With r2SCAN+rVV10, we obtain for I41md NbP(001) on C2/m In2Si2O7(010), fit 3 a shortest interatomic distance across the interface of 1.94 Å. Calculations on a missing Mg atom in orthorhombic magnesium silicon nitride (space group Pna2$_1$, no. 33) with r2SCAN with HSE06 band edges (remark: further charges may be stable) yield a N$_{unpaired}$ (q = -1) of 1 and a N$_{unpaired}$ (q = -2) of 0.00. Calculations on C$_6$H$_{14}$N$_2$Te$_{10}$ (space group P$\bar{1}$, no. 2) (uniaxially strained by -1.6% along [100]) with rVV10 yield a cell volume per atom of 17.8 Å^3/atom. With r2SCAN, we obtain for Ti$_2$FeNiSb$_2$ (space group R3m, no. 160) (remark: signs depend on the cell's orientation) a piezoelectric constant e$_{15}$ of 0.68 C/m², a piezoelectric constant e$_{22}$ of 1.26 C/m², a piezoelectric constant e$_{31}$ of 0.80 C/m² and a piezoelectric constant e$_{33}$ of -1.05 C/m². Calculations on Y$_2$TiPt$_4$Al$_3$ (space group P$\bar{4}$m2, no. 115) with r2SCAN yield a theoretical density of 9.76 g/cc. Calculations on Cs3VF6 (space group R-3m) with r2SCAN+U shifted to the HSE06 gap yield a direct absorption onset at α = 1 μm⁻¹ of 6.87 eV, a calculated onset energy in excess of the band gap E$_g$ of 3.15 eV, a direct absorption onset at α = 10 μm⁻¹ of 7.69 eV, an α at 589 nm (direct transitions only) of 0.00 per μm and a theoretical maximum power conversion efficiency of a 0.5 μm thick solar cell from direct absorption of 0.1 %. With r2SCAN+U, we obtain for LaFeF$_6$ (space group Fm$\bar{3}$m, no. 225) a minimum Fe–F interatomic distance of 1.94 Å and a minimum La–F interatomic distance of 2.33 Å. With r2SCAN, we obtain for Li2AgAsS4 (space group I-42m) (+1.5% biaxial strain in the (100) plane) a lowest zone-center optical phonon frequency (negative if imaginary) of 51.56 1/cm, a one-third of the trace of the high-frequency dielectric tensor of 5.295 and a directionally averaged long-wavelength refractive index of 2.301. With r2SCAN, we obtain for SrMg$_6$Cu$_2$ (space group P4/mmm, no. 123) a bare conduction-electron plasma energy E$_p$ of 6.38 eV, a lowest of the three principal unscreened plasma energies of 5.60 eV, a lowest plasmon energy ħω_pl of 10.59 eV, a LSPR quality factor −ε′/ε″ (λ = 633 nm) of 1.6, an opaque-surface solar absorptance α$_{sol}$ of 17 % and a luminous transmittance of a 10 nm thick film of 28 %. Calculations on zinc-blende BeSe (space group F-43m) with phonons at Γ and the response to a field (r2SCAN+rVV10) yield a static dielectric constant used in AMSET of 7.4 and an effective polar-optical-phonon (POP) energy of 72 meV. With r2SCAN+U, we obtain for K3Np2O7 (space group P-1) a net magnetic moment μ of 0.00 μ_B/atom. With HSE06, we obtain for K$_3$ScBr$_6$ (space group P2$_1$/c, no. 14) a calculated direct band gap of 4.85 eV, a calculated E$_g$ (with SOC) of 4.69 eV and a calculated E$_g$^dir (with SOC) of 4.69 eV. With r2SCAN, we obtain for amorphous Sn55In45 oxide (remark: a learned potential made the glass) an ε(0) of 15.348. Calculations on Cu$_2$Si (space group P4/nmm, no. 129) with PET-OMat-S (machine-learned potential) yield a bulk modulus K of 124 GPa. Calculations on Ta$_4$Co$_5$As$_5$ (space group I$\bar{4}$, no. 82) with r2SCAN with spin–orbit coupling (remark: The undoped crystal's own electrons and holes change the coefficient by 10 μV/K or more up to 10¹⁹ per cm³ at 900 K, and the second set's often at heavier doping and lower temperature too. Those values, of which some even have their sign reversed, hang on the gap, and on giving electrons and holes the same relaxation time. r2SCAN usually makes a gap too narrow. HSE06 gives these bands a gap of 1.81 eV; The holes are so heavy that they may hop rather than move in bands, which the calculation assumes) yield an intrinsic σ/τ at 900 K of 0.0085 ×10¹⁸ per Ω m s. Calculations on K5PaSe5 (space group C2/m) with HSE06 yield a calculated direct band gap of 2.67 eV, a calculated E$_g$ (with SOC) of 2.38 eV and a calculated E$_g$^dir (with SOC) of 2.38 eV.